Computed values

KVO2(SO4) (P212121, no. 19) by r2SCAN => unit cell volume (36 atoms) 501.8 Å³
SrBr2 (P42/mnm, no. 136) by SCAN => unit cell volume (6 atoms) 234.0 Å³
HgCd4S5 (I-4m2) by r2SCAN => unit cell volume 510.2 Å³, number of formula units Z 2
CdInGaSiAs4 (I-4, no. 82) by PET-OMat-S (machine-learned potential) => unit cell volume (Z = 2) 411.2 Å³
Li4SrN2 (I41/amd) by PBEsol+D3 => unit cell volume (28 atoms) 379.9 Å³
Sc2VAsO8 (I-4m2, no. 119) by revTPSS => unit cell volume 285.7 Å³, number of atoms in the cell 24
LaRh6Be4 (P-6m2, no. 187) by r2SCAN => unit cell volume 145.9 Å³, number of atoms in the cell 11, volume per atom 13.26 Å³
AsS2 (P-3m1) by rev-vdW-DF2 => unit cell volume 60.44 Å³, number of formula units Z 1, volume per atom 20.15 Å³
beta-Sr2SiO4 (P21/c) by HSE06 => unit cell volume (Z = 4) 393.4 Å³, volume per atom 14.05 Å³
Mg3SSeTe (Imm2, no. 44) by PET-OMat-S (machine-learned potential) => unit cell volume 334.4 Å³, number of atoms in the cell 12
rock-salt BaS (Fm-3m) by r2SCAN => unit cell volume 265.3 Å³, number of formula units Z 4
K3NaMg4Sb4 (I4mm, no. 107) by PET-OMAD-S (machine-learned potential) => unit cell volume 724.2 Å³, number of formula units Z 2
rock salt AgF by BEEF-vdW => unit cell volume 132.7 Å³, number of atoms in the cell 8, volume per atom 16.59 Å³
MgHfNiZn (F-43m, no. 216) by r2SCAN => unit cell volume 251.4 Å³, number of formula units Z 4, volume per atom 15.71 Å³
Ag3Pt5 (Amm2, no. 38) by HSE06 => unit cell volume 255.0 Å³, number of atoms in the cell 16
CsYVCl6 (P312, no. 149) by r2SCAN+U+rVV10 => unit cell volume 295.5 Å³, number of atoms in the cell 9
HfVMo2N4 (P3m1) by PBEsol => unit cell volume (Z = 1) 79.08 Å³
AgAuTe (Cmcm, no. 63) by PBE => unit cell volume 329.1 Å³, number of atoms in the cell 12
Nb6BC3 (Amm2, no. 38) by PBEsol => unit cell volume 238.3 Å³, number of formula units Z 2
Tl3AsO3 (R3m, no. 160) by r2SCAN+rVV10 => unit cell volume (hexagonal axes) 419.2 Å³, number of atoms in the cell 21, volume per atom 19.96 Å³
TiAsH (F-43m) by BLYP => unit cell volume (12 atoms) 199.4 Å³
ScZnSn (Pnma, no. 62) by r2SCAN+D3(BJ)-ATM => unit cell volume (12 atoms) 238.3 Å³
TiFeCoNi (Pmm2, no. 25) by PBEsol => unit cell volume (Z = 1) 46.83 Å³
Ge2CN4 (Aea2, no. 41) by PET-OMAD-S (machine-learned potential) => unit cell volume 415.2 Å³, number of formula units Z 4
HfZrTiSe6 (P3m1, no. 156) by r2SCAN => unit cell volume 193.3 Å³, number of atoms in the cell 9
AgO2 (Cmcm, no. 63) by PBE+D3(BJ) => unit cell volume 143.6 Å³, number of formula units Z 4
UMn2Si2 (I4/mmm, no. 139) by r2SCAN => unit cell volume 166.2 Å³, number of atoms in the cell 10, volume per atom 16.62 Å³
InGa2Al2Sb5 (I-4m2, no. 119) by PET-MAD-S 1.6 (machine-learned potential) => unit cell volume 606.9 Å³, number of atoms in the cell 20
VFeRuAl (F-43m) by r2SCAN => unit cell volume (Z = 4) 197.8 Å³
BaMnF4 (Cmc21) by MS2 => unit cell volume (24 atoms) 381.8 Å³, volume per atom 15.91 Å³
Ga2SeTe2 (Imm2) by PBEsol => unit cell volume (Z = 2) 288.6 Å³
LaScAl2O6 (I-42m, no. 121) by PBE => unit cell volume (20 atoms) 207.6 Å³